Computed values

According to DFT-PBEsol, IrAgNiCo [Pmm2] (uniaxial ε_[010] = +1%, ε$_{⊥}$ = 0) has a lowest zone-center optical phonon frequency (negative if imaginary) of 106.4 cm⁻¹.
At the DFT-PBEsol level, L12 Fe3Pt [Pm-3m] (+3% biaxial strain in the (111) plane) shows a net magnetization of 2.12 μB/atom. Experimentally, unstrained Fe3Pt (Cu3Au (L1_2) type, ordered, Pm-3m) has a saturation moment per atom of 2.2 μB (extrapolated to 0 K, magnetization).
According to HSE06 with spin–orbit coupling, positive charge carriers (holes) in lanthanum sesquisulfide [Pnma] has a thermopower S with 1e+18 carriers/cm³ at 900 K of 736 μV K⁻¹, a thermopower S with 1e+19 carriers/cm³ at 900 K of 538 μV K⁻¹, a thermopower S with 1e+20 carriers/cm³ at 900 K of 342 μV K⁻¹ and a thermopower S with 1e+21 carriers/cm³ at 900 K of 156 μV K⁻¹.
According to AM05, F substituting for O (site 11 of 14) in La2Si2O7 [P1] (1 in 28) (remark: doubtful) has a computed max. energy gap near E$_{F}$ of 4.191 eV.
At the r²SCAN with spin–orbit coupling level, Cd5SeS4 [R3m] shows an intrinsic Seebeck coefficient at 600 K with DOS scattering of -933 μV K⁻¹ and an intrinsic Seebeck coefficient at 900 K with DOS scattering of -634 μV K⁻¹.
At the HSE06 with spin–orbit coupling level, ZnS0.4375Te0.5625/Cd0.75Mg0.25S on Cd0.75Mg0.25S(110) shows a conduction band lineup (Cd$_{0.75}$Mg$_{0.25}$S measured from ZnS$_{0.4375}$Te$_{0.5625}$) of -0.610 eV, a valence band lineup (ZnS$_{0.4375}$Te$_{0.5625}$ measured from Cd$_{0.75}$Mg$_{0.25}$S) of 1.270 eV, a computed band gap E$_{g}$ of ZnS$_{0.4375}$Te$_{0.5625}$ of 1.941 eV and a computed band gap E$_{g}$ of Cd$_{0.75}$Mg$_{0.25}$S of 2.601 eV.
According to DFT (r2SCAN), YbIrO3 [Cmcm] has a Fermi-level density of states g(E$_{F}$) in the presence of SOC of 0.82 per eV per atom.
At the r²SCAN+U level, Ni$_{2}$NaKO$_{4}$ [C2/m] shows a net magnetization of 0.00 μB/atom.